r²SCAN gives Hf3Rh2PdGaAl2 (space group Amm2, #38) a small-sphere absorption in water over the 400–700 nm range of 12 μm²/μm³ and a small-sphere absorption in water over the 700–1350 nm range of 4.4 μm²/μm³.
r²SCAN predicts that ScNiAlN (space group P4/nmm, #129) has a small-sphere absorption in water over the 400–700 nm range of 20 μm²/μm³ and a small-sphere absorption in water over the 700–1350 nm range of 12 μm²/μm³.